DFT results

Al2GeTe in I-42d, #122; optPBE-vdW; calculated smallest direct gap 1.228 eV
Ni6La12Ge in Im-3, #204; DFT-r2SCAN; colour CIELAB (L*) 79; colour CIELAB (a*) 0.00; colour CIELAB (b*) 3; colour CIELAB (C*) 3
GaFeMn in I4mm, #107; PBEsol+DMFT; largest lasting moment of a d shell in the paramagnet 0.716 μB; largest instantaneous moment of a d shell 2.165 μB
Pb3Se4 in C2/m, on the lattice of Sn3Se4; DFT-r2SCAN; lowest optical phonon at the zone centre (negative if imaginary) 39.96 cm⁻¹
GaBaF6 in R-3m, #166; DFT-HSE06; calculated gap of one spin 9.68 eV
PdHo2BaO5 in P4/mbm, #127; DFT-r2SCAN; rms displacement at 298 K (O, c) 0.083 Å; rms displacement at 298 K (O, perpendicular to c) 0.090 Å
MgHfCuIn in P4mm; DFT-r2SCAN; colour CIELAB (L*) 78; colour CIELAB (a*) 1; colour CIELAB (b*) -3; colour CIELAB (C*) 3
NiAg2GeS4 in P1, #1; DFT-r2SCAN; log moment slope with log volume 0.21; hydrostatic bulk modulus 64.1 GPa
InAuCd2Se2S2 in Cm, #8; r2SCAN+rVV10; net moment 0.0 μB per atom
ordered ScSe0.75S0.25 in Cmmm, #65; DFT-r2SCAN; volume 20 Å³ per atom
ordered In0.5Ga0.5Se0.75Te0.25, neutral Ga vacancy defect (next to 1 In, 1 Se and 2 Te) in a sheet, supercell of 32 atoms; DFT-r2SCAN; height between the outermost atoms 5.303 Å; mean outward shift of the defect site's first shell of neighbours -0.574 Å; largest shift of a host atom 1.138 Å
NiAgF3 in Pnma, #62; r2SCAN+U; mean on site force constant (Ag) 56 N/m; mean on site force constant (Ni) 224 N/m; mean on site force constant (F) 98 N/m
FeTlFr2O4 in I-4, #82; r2SCAN+U; hole mass (in the ab plane) 9.2 m_e; hole mass (along c) 11 m_e
chalcopyrite LiInTe2 in I-42d, +2.4% biaxial strain in the (110) plane; WC; calculated smallest direct gap 1.255 eV [experiment: unstrained LiInTe2 (tetragonal, I-42d): band gap = 1.5 eV (direct)]
C9H10Cl2CuN2 in P-1, #2; r2SCAN+rVV10; energy above hull 282 meV/atom; cohesive energy 4.64 eV/atom; density 1.77 g/cm³
theta-aluminium oxide, Ga-on-Al substitution next to a Ga-on-Al substitution; DFT-r2SCAN (remark: some electrons of Ga_Al–Ga_Al(-2) may be the host's own; the host may rearrange around Ga_Al–Ga_Al(-2)); metastable transition level above valence band (-1/-2) 5.64 eV
Ag7Se in Fm-3m, #225; DFT-r2SCAN; plasma frequency 5.04 eV; rms Fermi velocity 9.00 ×10⁵ m/s; resistivity times mean free path 18.1 ×10⁻¹⁶ Ω m²
C2As2F12N2Te4 in P2_1/c, #14, 8 GPa; HSE06+D3(BJ) (remark: doubtful: the cell isn't fully relaxed); volume 14 Å³ per atom
Ga4AlSb5 in R3m; DFT-PBEsol; elastic Debye temperature 260.6 K
SnNiSe in Pca2_1, #29; DFT-r2SCAN; permittivity at 633 nm (ε1) 9.1; permittivity at 633 nm (ε2) 31
lanthanum heptatantalate in P-6c2, #188, La 3d level, reference: fcc lanthanum, in space group 225; DFT-r2SCAN; initial state part of the shift -3.26 eV
Cu4W in I4/m, #87; DFT-PBEsol; energy of formation 0.4 eV per atom
LaGeN2 in C2/c, #15; DFT-r2SCAN; mean electron mass 0.58 electron masses
MgPt6Ge in P4/mmm; DFT-r2SCAN; colour CIELAB (L*) 82; colour CIELAB (a*) 0.00; colour CIELAB (b*) -2; colour CIELAB (C*) 2
SnMnTl2Te4 in I-42m, #121, +2% (001) biaxial strain; DFT-r2SCAN; net moment 0.0 μB per atom
Th3P4-type Nd3S4(100) surface, top layer half a plane of Nd, then 2 S; DFT-r2SCAN; work function 2.6 eV
VInK2Cl6 in P-1, #2; DFT-HSE06; sizes of the largest moments within atomic spheres (V) 1.76 μB
Co2NiTe4 in Fd-3m, #227; DFT-r2SCAN; nearest neighbours (Ni–Te) 2.44 Å; nearest neighbours (Co–Te) 2.55 Å
InMg2SbN4 in Pmn2_1, #31, absolute temperature 300 K; DFT-r2SCAN; lattice thermal conductivity (a) 61 W/(m K); lattice thermal conductivity (b) 37 W/(m K); lattice thermal conductivity (c) 48 W/(m K)
PdAg6F12 in R-3, #148; DFT-r2SCAN; energy of formation -1.3 eV per atom
Sc3Au5 in P4/mmm; DFT-PBEsol; volume 18 Å³ per atom
BaMg5Pt2 in Immm, (010) surface, 4.1 Å film; HSE12s; calculated band gap 0.0 eV